DFT results

Calculations on tetragonal LaBiAl2O6 (P4/mmm, no. 123) with AM05 (remark: doubtful: it includes the strain energy of another functional's geometry) yield a formation energy of -2.8 eV/atom.

With SCAN+rVV10, we obtain for trigonal InGa3P3As (P3m1, no. 156) a formation energy of -0.4 eV/atom.

Calculations on hexagonal Mg3Pt2CuGa3 (P-62m, no. 189) with DFT-r2SCAN yield a formation energy of -0.5 eV/atom.

With DFT-HSE06, we obtain for tetragonal Ni2PdSn (P4/mmm, no. 123) (remark: doubtful: it includes the strain energy of another functional's geometry) a formation energy of -0.3 eV/atom.

With r2SCAN+rVV10, we obtain for monoclinic LiCuAsP3 (Pc, no. 7) a formation energy of -0.3 eV/atom.

Calculations on Sr2Pb2HoCu3O8 (P21/c) with r2SCAN+U yield a formation energy of -2.0 eV/atom.

Calculations on cubic ZrCu2Ge (Fm-3m, no. 225) with WC yield a formation energy of -0.1 eV/atom.

With HSEsol, we obtain for monoclinic CsCuZnTiS4 (Pc, no. 7) a formation energy of -1.2 eV/atom.

With DFT-r2SCAN, we obtain for monoclinic BiMg4Al3Cr4S16 (P2/m, no. 10) a formation energy of -1.2 eV/atom.

Calculations on orthorhombic K2InMoF6 (Pmmn, no. 59) with r2SCAN+U+rVV10 yield a formation energy of -2.7 eV/atom.

With DFT-r2SCAN, we obtain for rhombohedral La2Rh7 (R-3m, no. 166) a formation energy of -0.5 eV/atom.

With DFT-r2SCAN, we obtain for orthorhombic calcium pyroantimonate (Imma, no. 74) a formation energy of -2.4 eV/atom.

Calculations on rhombohedral Li2InSbI6 (R-3, no. 148) with r2SCAN+rVV10 yield a formation energy of -0.8 eV/atom.

Calculations on tetragonal Sc3Ag2 (I4/mmm, no. 139) with DFT-PBEsol yield a formation energy of -0.2 eV/atom.

With PET-MAD-S 1.6 (machine-learned potential), we obtain for rhombohedral HgZn4Se3Te2 (R3m, no. 160) a formation energy of -0.6 eV/atom.

Calculations on LiPbNpBr6 (P-31c) with r2SCAN+rVV10 yield a formation energy of -1.5 eV/atom.

With PET-MAD-S 1.6 (machine-learned potential), we obtain for tetragonal CaAgMgSi2 (I-4m2, no. 119) a formation energy of -0.4 eV/atom.

With DFT-PBEsol, we obtain for rhombohedral B7As3Bi4 (R3m, no. 160) a formation energy of 0.6 eV/atom.

With DFT-r2SCAN, we obtain for orthorhombic Mg2TcO4 (Imm2, no. 44) a formation energy of -2.4 eV/atom.

With DFT-r2SCAN, we obtain for monoclinic Ca2LaAgS4 (P2/m, no. 10) a formation energy of -2.0 eV/atom.

Calculations on tetragonal Ca2Ti2O5Br2 (I4/mmm, no. 139) with r2SCAN+rVV10 yield a formation energy of -3.1 eV/atom.

Calculations on cubic Rb3SbSe3 (P213, no. 198) with r2SCAN+rVV10 yield a formation energy of -1.1 eV/atom.

With DFT-HSE06, we obtain for Mg3SiO (Imma) (remark: doubtful: it includes the strain energy of another functional's geometry) a formation energy of -1.1 eV/atom.

With SevenNet-l3i5 (machine-learned potential), we obtain for rhombohedral bismuth(III) sulfide (R-3c, no. 167) a formation energy of -0.3 eV/atom. As measured, Bi2S3 (orthorhombic, Pnma) has a formation enthalpy of -143.1 kJ/mol, or -0.2966 eV/atom (298 K).

Calculations on a randomly substituted solid solution of MgSiPAs (I-42d, no. 122) with DFT-r2SCAN yield a formation energy of -0.5 eV/atom.

Calculations on orthorhombic NiRu3Al4 (Pmmm, no. 47) with DFT-r2SCAN yield a formation energy of -0.8 eV/atom.

Calculations on tetragonal HfAg3Zn12 (P4/mmm, no. 123) with DFT-r2SCAN yield a formation energy of -0.1 eV/atom.

With r2SCAN-L, we obtain for cubic YAuAgAl (F-43m, no. 216) a formation energy of -0.5 eV/atom.

With DFT-r2SCAN, we obtain for SrYPt2 (Pmn21) a formation energy of -1.1 eV/atom.

Calculations on Y2Ni3Si2 (C2/m) with DFT-r2SCAN yield a formation energy of -0.7 eV/atom.

With r2SCAN+rVV10, we obtain for trigonal Sr2AgHgSnBi (P3m1, no. 156) a formation energy of -0.7 eV/atom.

With DFT-r2SCAN, we obtain for Sr3Ac2N4 (C2/m) a formation energy of -0.9 eV/atom.